Within r2SCAN+rVV10, the cubic Ag(111)/orthorhombic Sr2Sn(001) interface, lattice match 4 (remark: this method failed a lab check: work of separation) is found to have a work of separation of 1.34 J/m².

Within r2SCAN+rVV10, Fm-3m NaCl(100) on I-42d AgGaS2(110), fit 2 is found to have a work of separation of 0.311 J/m², a shortest distance across of 2.44 Å and an interface dipole of -1.15 eV.

Within r2SCAN+rVV10, the cubic ScAl3(100)/rhombohedral CuGaO2(01-12) interface (remark: this method failed a lab check: work of separation) is found to have a work of separation of 1.77 J/m².

the W(110) (Im-3m)/tetragonal Ba2SnO4(001) interface was studied in r2SCAN+rVV10 (remark: this method failed a lab check: work of separation), where its work of separation equals 1.08 J/m².

Within r2SCAN+rVV10, the hexagonal Ti2AlN(0001)/hexagonal YGa2(10-11) interface is found to have a work of separation of 3.32 J/m², a shortest distance across of 2.55 Å and a contact potential of 0.70 eV.

Fm-3m Rh(110) on Pm-3m HoMg(110) was studied in r2SCAN+rVV10, where its work of separation equals 4.61 J/m², its shortest distance across equals 2.63 Å and its contact potential equals 0.758 eV.

I4/mmm In(101) on P-4m2 InGaAs2(112) [zincblende (110)] was studied in r2SCAN+rVV10 (remark: this method failed a lab check: work of separation), where its work of separation equals 0.72 J/m².

Within r2SCAN+rVV10, the hexagonal MoSe2(0001)/tetragonal BaWO4(001) interface is found to have a work of separation of 0.300 J/m², a shortest distance across of 3.11 Å and an interface dipole of 0.0306 eV.

the hexagonal YGa2(0001)/monoclinic V2O5(001) interface was studied in r2SCAN+rVV10 (remark: this method failed a lab check: work of separation), where its work of separation equals 4.77 J/m².

Bi(0001) on a BaO(001) substrate was studied in r2SCAN+rVV10 (remark: this method failed a lab check: a work of adhesion's change between two substrates), where its work of separation equals 0.41 J/m², its work of adhesion (at most twice the metal's surface energy) equals 0.41 J/m² and its contact angle equals 71 degrees.

Cmcm TlI(010) on Pm-3m BaSnO3(110) was studied in r2SCAN+rVV10, where its work of separation equals 0.792 J/m², its shortest distance across equals 2.60 Å and its interface dipole equals -0.364 eV.

Within r2SCAN+rVV10, the W(100) (Im-3m)/orthorhombic InBr(010) interface (remark: this method failed a lab check: work of separation) is found to have a work of separation of 1.57 J/m².

the cubic SrF2(111)/trigonal BaMg2Sb2(0001) interface was studied in r2SCAN+rVV10, where its work of separation equals 0.659 J/m², its shortest distance across equals 1.97 Å and its interface dipole equals -0.722 eV.

Within r2SCAN+rVV10, Sb(0001) on W-ended WC(0001) (tungsten carbide structure) is found to have a work of separation of 1.70 J/m², a work of adhesion (at most twice the metal's surface energy) of 0.601 J/m², a contact angle of 0 degrees and a spacing of 2.42 Å.

the cubic Li(100)/orthorhombic NiSb2(010) interface was studied in r2SCAN+rVV10, where its work of separation equals 2.40 J/m², its shortest distance across equals 2.44 Å and its contact potential equals -1.62 eV.

the cubic MgCu2(110)/cubic Al(111) interface, lattice match 3 was studied in r2SCAN+rVV10, where its work of separation equals 2.72 J/m², its shortest distance across equals 2.35 Å and its contact potential equals 0.0817 eV.

P63/mmc Ti2AlN(0001) on I-42d MgGeP2(100) was studied in r2SCAN+rVV10 (remark: this method failed a lab check: work of separation), where its work of separation equals 3.27 J/m².

the hexagonal WS2(0001)/orthorhombic BaTiO3(100) interface was studied in r2SCAN+rVV10, where its work of separation equals 0.52 J/m², its shortest distance across equals 2.83 Å and its interface dipole equals -0.32 eV.

Within r2SCAN+rVV10, F-43m GaP(100) on Pnma LaScO3(100) is found to have a work of separation of 1.01 J/m², a shortest distance across of 1.89 Å and an interface dipole of 1.46 eV.

Within r2SCAN+rVV10, the tetragonal Zr9S2(110)/orthorhombic MoO3(100) interface (remark: this method failed a lab check: work of separation) is found to have a work of separation of 5.17 J/m².

Within r2SCAN+rVV10, I-4 Cu2ZnGeTe4(100) on R-3m CuAlO2(01-12) is found to have a work of separation of 0.33 J/m², a shortest distance across of 2.96 Å and an interface dipole of -0.24 eV.

Within r2SCAN+rVV10, Au(111) on a HfN(001) substrate is found to have a work of separation of 2.79 J/m², a contact angle of 0 degrees and a spacing of 2.56 Å.

Ia-3 Sc2O3(100) on P4/mmm K2PdCl4(001) was studied in r2SCAN+rVV10, where its work of separation equals 0.93 J/m², its shortest distance across equals 2.45 Å and its interface dipole equals 1.58 eV.

the hexagonal NiAs(10-10)/cubic CdSe(110) interface was studied in r2SCAN+rVV10 (remark: this method failed a lab check: work of separation), where its work of separation equals 0.53 J/m².